manganese molybdenum oxide (Mn₂Mo₃O₈) (P6₃mc, #186) was studied in r²SCAN, where its cohesive energy E_coh equals 5.63 eV atom⁻¹.